Computed values

CsCaAsI₆ in P312
functional: r²SCAN+rVV10
quadrupole coupling size (Ca): 0.439 MHz
highest NQR line (Ca): 0.094 MHz
field gradient Vzz (As): 0.057 ×10²¹ V/m²
field gradient's asymmetry (As): 0.00
quadrupole coupling size (As): 0.431 MHz
highest NQR line (As): 0.216 MHz

rhombohedral sodium azide, (011̄2) slab, terminated by N over NaN, from the bulk band edges
functional: hybrid DFT (HSE06)
surface ionization energy: 6.0 eV

C₄H₇KO₆ in Cc
functional: r²SCAN+rVV10 and r²SCAN
largest longitudinal e: 0.67 C/m²
largest longitudinal d: 11.8 pC/N
size of hydrostatic d: 6.2 pC/N
largest longitudinal g: 252 mV m/N
largest thickness coupling k2: 10.3 %
largest shear thickness coupling k2: 4.7 %

C₁₂H₁₄CoF₂N₂O₈ in C2/m
functional: r²SCAN+rVV10
elastic constant (C46): 1.3 GPa

Ag₃PSe₄ in Pmn2₁
functional: r²SCAN shifted to the HSE06 gap
refractive index at long wavelengths: 2.78
electronic permittivity: 7.74
refractive index at 589 nm: 3.20
birefringence at long wavelengths: 0.031
birefringence at 589 nm: 0.220
onset of direct absorption at 1 per μm: 1.72 eV

Ca₃MgO₄ in P4/mmm, neutral vacant O site (next to 2 Ca and 4 Mg), 32-atom cell, from the pure elements
functional: hybrid DFT (HSE06)
remark: doubtful: it includes the strain energy of another functional's geometry
formation energy: 6.1 eV

FeNi2Al4 in R-3m
functional: DFT (r2SCAN)
remark: With all its spins parallel, the crystal lies 59 meV per spin above this order in r2SCAN, which is far more than in the model. So its spins don't follow the model, and none of these values can be relied on
mean spins with what they induce (Fe): 1.54 μB

Mn2Al3 in P4132, (100) surface, ending in Al over Mn
functional: DFT (r2SCAN)
work function: 4.3 eV

Y₆IrZn₅ in Cmmm
functional: DFT (r2SCAN)
plasma frequency: 3.16 eV
rms Fermi velocity: 3.71 ×10⁵ m/s
resistivity times mean free path: 19.2 ×10⁻¹⁶ Ω m²
lowest plasma frequency: 2.83 eV
highest plasma frequency: 3.59 eV
resistivity times mean free path along best axis: 15.2 ×10⁻¹⁶ Ω m²

Na₃Tl(NO₃)₄ in R32
functional: DFT (r2SCAN)
energy above hull: 17 meV/atom
cohesive energy: 3.81 eV/atom
density: 3.15 g/cm³
formation energy with spin-orbit coupling: -0.873 eV/atom

SrAl₂Ge₂ in P3̄m1, (011̄1) slab
functional: r²SCAN+rVV10
surface energy: 0.7 J/m²

cubic VN(100) on a monoclinic Zn₃Mo₂O₉(001) substrate
functional: r²SCAN+rVV10
remark: this method failed a lab check: work of separation
work of separation: 1.25 J/m²

MoRhPt in Imm2
functional: DFT (r2SCAN)
electrons per atom (filled shells, Mo 4d): 5.1
band centre from the Fermi level (filled shells, Mo 4d): -2.95 eV
electrons per atom (filled shells, Rh 4d): 8.2
band centre from the Fermi level (filled shells, Rh 4d): -2.83 eV
electrons per atom (filled shells, Pt 5d): 8.8
band centre from the Fermi level (filled shells, Pt 5d): -4.03 eV

orthorhombic calcium zirconium trioxide in Pnma, N-for-O substitution, site 8d at 0.2 0.56 0.7
functional: r²SCAN with HSE06 band edges
zero phonon line (electron capture at charge 0): 3.44 eV
relaxation energy (electron capture at charge 0): 1.23 eV
mean phonon energy (electron capture at charge 0): 55 meV
lower bound on the Huang Rhys factor (electron capture at charge 0): 22.2
emission peak if radiative (electron capture at charge 0): 2.21 eV

YMn₂Ge₂ in I4/mmm
functional: DFT (r2SCAN)
largest atomic moment: 3.54 μB
magnetisation: 0.00 T
size of the spin polarisation at Fermi level: 0.00 %
lead of parallel spins over the best other order: -52 meV per magnetic atom
experiment: ordered moment 2.95 μB (for Mn)

Hf₄NbVGe₄ in P4/m
functional: DFT (PBEsol)
formation energy: -0.7 eV per atom

Cu3Mg(OH)6Cl2 in P-3m1
functional: SCAN
theoretical band gap: 1.7 eV

Ni₂.₆₆₇Zn₀.₃₃₃V₂O₈ in Cmce, random solid solution
functional: r²SCAN+U
formation energy: -1.9 eV per atom

CoTh2Br2 in C2/m
functional: r²SCAN+rVV10
reflectance (450 nm): 33 %
reflectance (550 nm): 34 %
reflectance (633 nm): 29 %
reflectance (650 nm): 28 %

Y2Zn2TaN5 in R-3m
functional: DFT (r2SCAN)
volume: 13 Å³ per atom

Pb₂CdO₂Cl₂ in C2/m
functional: r²SCAN+rVV10 shifted to the HSE06 gap
refractive index at 589 nm (perpendicular to the bc plane): 2.19
refractive index at 589 nm (along c): 2.19
refractive index at 589 nm (along b): 2.24

ZrMoO₅ in C2/c
functional: DFT (r2SCAN)
electronic permittivity: 3.78
refractive index: 1.94
birefringence: 0.209
reflectance below the gap: 0.103
electronic polarisability: 13.2 Å³ per formula unit
highest polar longitudinal frequency: 974 cm-1

Ag12GaAl3 in P4/mmm
functional: DFT (r2SCAN)
nearest neighbours (Ag–Ag): 2.86 Å
nearest neighbours (Ag–Al): 2.86 Å
nearest neighbours (Ag–Ga): 2.87 Å

ScInS2 in R-3m
functional: DFT (r2SCAN)
bulk over shear modulus: 1.78
longitudinal sound speed: 4.74 km/s
transverse sound speed: 2.68 km/s
mean sound speed: 2.99 km/s
Debye temperature: 314 K
minimum lattice thermal conductivity: 0.70 W/(m K)

PuCoBC in P4/nmm
functional: DFT (r2SCAN)
electrons per atom (filled shells, Pu 6d): 2.4
electrons per atom (filled shells, Pu 5f): 5.0
band centre from the Fermi level (filled shells, Pu 5f): -1.42 eV
electrons per atom (filled shells, Co 3d): 7.8
band centre from the Fermi level (filled shells, Co 3d): -1.76 eV
electrons per atom (filled shells, B 2p): 2.4

Ga₃AsTeSe₂ in Cm
functional: HSE06 with spin–orbit coupling
undoped Seebeck coefficient (600 K): -402 μV/K
undoped Seebeck coefficient (900 K): -294 μV/K

Nd₆Si₄S₁₇ in P1̄
functional: DFT (r2SCAN)
hole mass (at 15° from a): 3.8 m_e
hole mass (at 15° from [11−1]): 11 m_e
hole mass (at 21° from b): 16 m_e

tetragonal barium molybdate(VI)
functional: DFT (r2SCAN)
depth of the self-trapped hole's level: 2.11 eV
hole self-trapping energy: 0.67 eV

LiBeGaCl₄ in P2₁/m
functional: hybrid DFT (HSE06)
theoretical band gap: 4.9 eV

CuP₃O₈ in C2/m, valence-band holes
functional: r²SCAN with spin–orbit coupling
remark: The holes are so heavy that they may hop rather than move in bands, which the calculation assumes
Seebeck coefficient at 900 K (doping 1e+18 per cm³): 842 μV/K
Seebeck coefficient at 900 K (doping 1e+19 per cm³): 644 μV/K
Seebeck coefficient at 900 K (doping 1e+20 per cm³): 445 μV/K
Seebeck coefficient at 900 K (doping 1e+21 per cm³): 243 μV/K

LuTiTaO₆ in Pna2₁
functional: DFT (r2SCAN)
formation energy: -3.5 eV per atom

NaPuCO5 in P63/mmc
functional: DFT (PBEsol)
remark: without LO-TO splitting
highest zone-center phonon: 1467 cm⁻¹